DFT results

[r²SCANh, of the electrons alone, at long wavelengths] TiPoO4 (space group Cmc21): birefringence = 0.070, refractive index = 2.380
[r2SCAN] orthorhombic strontium gallium oxide (Sr₃Ga₂O₆) (space group Cmc2₁): volume = 15.0 Å³/atom
[PBEsol] hexagonal U₂Mn intermetallic (space group P6/mmm): longitudinal speed of sound in a polycrystal = 4.300 km/s, transverse speed of sound in a polycrystal = 2.518 km/s, elastic Debye temperature = 330.4 K
[HSE06] rutile tin dioxide (space group P4₂/mnm), indium-indium pair (In(Sn)–In(Sn)): binding energy (positive if they attract) (Fermi level at the valence band's top) = -0.01 eV, binding energy (positive if they attract) (Fermi level at mid-gap) = -0.39 eV, binding energy (positive if they attract) (Fermi level at the conduction band's bottom) = -0.39 eV, binding energy (positive if they attract) (between neutral defects) = 0.32 eV
[r²SCAN+U] monoclinic cesium cobalt fluoride (Cs₃Co₂F₉) (space group C2/c): effective density of valence states at 300 K = 1.6e+21 per cm³, distance to the next valence band of its spin = 0.00 eV, distance to the valence top of the other spin = 0.33 eV
[r²SCAN+D3(BJ)] tetragonal TiPd₂ intermetallic (space group I4/mmm), niobium substituting for palladium (Nb(Pd)), 1 in every 18 substituted: density of states within about 0.4 eV of the Fermi level = 0.672 states/eV per atom
[r2SCAN] tetragonal Mg₂B₂₄C (space group P-4n2) (remark: signs depend on the cell's orientation): piezoelectric stress coefficient (e15) = -0.64 C/m², piezoelectric stress coefficient (e31) = -0.51 C/m²
[r2SCAN] MnRh3Al2 (space group P4/mmm): nearest neighbours (Rh–Al) = 2.55 Å, nearest neighbours (Mn–Rh) = 2.65 Å
[r²SCAN+U] monoclinic iron scandium fluoride (FeScF₅) (space group P2₁/c): nearest neighbours (Fe–F) = 1.94 Å, nearest neighbours (Sc–F) = 1.99 Å
[HSE06+D3] trigonal zirconium titanium tin selenide (Zr₂TiSn₂Se₁₀) (space group P3m1): calculated smallest direct gap = 1.052 eV
[HSE06] orthorhombic BaVOF₄ (space group Fdd2): electronic permittivity = 2.55, refractive index = 1.60, birefringence = 0.023, reflectance below the gap = 0.053, electronic polarisability = 8.16 Å³ per formula unit
[r²SCAN+rVV10] monoclinic K₂Pt(SeO₃)₂ (space group C2/m): energy above hull = 106 meV/atom, cohesive energy = 3.91 eV/atom, density = 4.59 g/cm³, formation energy with spin-orbit coupling = -1.142 eV/atom
[r2SCAN] tetragonal potassium copper mercury fluoride (K₂CuHgF₆) (space group I4/m): electron mass (in the ab plane) = 2.3 m_e, electron mass (along c) = 2.6 m_e
[r2SCAN] monoclinic Y₂CO (space group C2/c): colour CIELAB (L*) = 59, colour CIELAB (a*) = 1, colour CIELAB (b*) = 2, colour CIELAB (C*) = 2
[r2SCAN] tetragonal La₂Ir₂AsPO₂ (space group P4mm): plasma frequency = 3.18 eV, rms Fermi velocity = 5.01 ×10⁵ m/s, resistivity times mean free path = 24.6 ×10⁻¹⁶ Ω m², lowest plasma frequency = 0.67 eV, highest plasma frequency = 3.86 eV, resistivity times mean free path along best axis = 16.7 ×10⁻¹⁶ Ω m²
[r2SCAN] cubic copper aluminum antimonide (Cu₂₄Al₇Sb) (space group Pm-3m): volume = 12.3 Å³/atom
[r²SCAN+U] rhombohedral Ti₃Sn₂V(PO₄)₆ (space group R3): log moment slope with log volume = -0.08, hydrostatic bulk modulus = 48.3 GPa
[HSE06] rhombohedral magnesium cadmium zinc telluride (MgCdZn₃Te₅) (space group R3m): calculated band gap = 1.98 eV
[a learned potential] a-Te₇₇Si₁₂Sb₁₁: density = 5.337 g/cm³, number density = 27.946 atoms/nm³, mean coordination = 2.647
[r2SCAN] trigonal W₂Nb₂CN (space group P3m1): lowest optical phonon at the zone centre (negative if imaginary) = 65.43 cm⁻¹
[r²SCAN+U] monoclinic barium terbium manganese oxide (BaTb₂Mn₂O₇) (space group C2/m) (remark: 4f moments left out): log moment slope with log volume = 0.32
[r2SCAN] monoclinic cadmium mercury zinc telluride (Cd₂Hg₂Zn₃Te₇) (space group Cm): lattice constant a = 7.796 Å, lattice constant b = 4.501 Å, lattice constant c = 25.98 Å
[r²SCAN+rVV10] orthorhombic SrCaCdBi₂ intermetallic (space group Cmc2₁): energy above hull = 24 meV/atom, cohesive energy = 2.94 eV/atom, density = 6.54 g/cm³, formation energy with spin-orbit coupling = -0.807 eV/atom
[r2SCAN] monoclinic chromium titanium sulfide (Cr₂TiS₄) (space group Cm): energy above hull = 21 meV/atom, cohesive energy = 4.57 eV/atom, density = 3.90 g/cm³
[r²SCAN+rVV10] monoclinic cesium indium iodide (CsIn₂I₃) (space group C2/c): field gradient Vzz (Cs) = 4.29 ×10²¹ V/m², field gradient's asymmetry (Cs) = 0.84, quadrupole coupling size (Cs) = 0.356 MHz, highest NQR line (Cs) = 0.070 MHz, field gradient Vzz (In) = 1.55 ×10²¹ V/m², field gradient's asymmetry (In) = 0.15
[r2SCAN] A15 chromium, vanadium at a substitutional site (14-fold site), 1 in every 32 substituted: substitution energy = -0.15 eV
[r2SCAN] orthorhombic YRuCu intermetallic (space group Cmcm): mean Bader charge (Y) = 1.59 e, mean Bader charge (Ru) = -0.93 e, mean Bader charge (Cu) = -0.67 e
[r2SCAN] tetragonal Sr₂Au₇Ga intermetallic (space group P-4m2): energy of formation = -0.51 eV/atom
[r2SCAN] orthorhombic potassium sodium yttrium fluoride (KNaY₂F₈) (space group Pmmm): energy above hull = 37 meV/atom, cohesive energy = 5.41 eV/atom, density = 3.82 g/cm³
[r2SCAN] MoPd4 (space group I4/m): superconducting temperature at other mu star (0.10) = 0.48 K, superconducting temperature at other mu star (0.16) = 0.00 K
[r2SCAN] tetragonal La₄In₃Ga intermetallic (space group P4/mmm): interband ε2 (0.5 eV) = 25, interband ε2 (0.75 eV) = 40, interband ε2 (1 eV) = 50, interband ε2 (1.25 eV) = 43, interband ε2 (1.5 eV) = 34, interband ε2 (2 eV) = 23
[r²SCAN with the coupling to phonons] rhombohedral zirconium monoboride (space group R-3m): Sommerfeld coefficient γ in r2SCAN, with any correction for spin-orbit coupling = 1.72 mJ/(mol K²)